Crystal	Symmetry	Case	Functional	Remark	Mean electron mass [electron masses]	measured
CsLiBaF<sub>4</sub>	Cmcm, no. 63	-	r²SCAN	-	0.64	-
P	Pm	-	r2SCAN+rVV10	-	0.69	P (black phosphorus, Cmce): electron mass 0.33 m_e (single crystal, cyclotron mass, field perpendicular to ac plane, 10.4 meV, cyclotron resonance)
KLi<sub>2</sub>Sb	Pmmn, no. 59	-	GGA-PBEsol	-	0.25	-
EuSeO<sub>3</sub>	Pnma, no. 62	-	r²SCAN	-	3.30	-
Tl2CaMgCl6	C2/m	-	r2SCAN+rVV10	-	0.51	-
Sr<sub>3</sub>Sb<sub>2</sub>O<sub>8</sub>	R-3m, no. 166	-	GGA-PBEsol	-	0.36	-
BaSrTl4Se4	P2/m	on the lattice of BaSrTl4S4	r²SCAN	-	0.41	-
LiSnP	P3m1	-	r2SCAN+rVV10	doubtful	0.47	-
K<sub>4</sub>CdPd<sub>3</sub>O<sub>8</sub>	C2/m, no. 12	-	r²SCAN	-	1.80	-
Mg2SeS	R-3m	-	r²SCAN	-	0.34	-
Na<sub>2</sub>SnGe<sub>2</sub>O<sub>6</sub>(OH)<sub>2</sub>	P-1, no. 2	-	r²SCAN	-	0.42	-
NO<sub>2</sub>	P2<sub>1</sub>/c, no. 14	-	LDA	doubtful	3.85	-
CsRbNa<sub>2</sub>I<sub>4</sub>	P2/m, no. 10	-	r2SCAN+rVV10	-	0.33	-
GaCrTaO<sub>6</sub>	P4<sub>2</sub>nm, no. 102	-	r2SCAN+U	-	6.50	-
Ga2Ge2O7	P21/c	-	r²SCAN	-	0.31	-
RbAgB<sub>2</sub>Br<sub>8</sub>	R-3, no. 148	-	r2SCAN+rVV10	-	0.53	-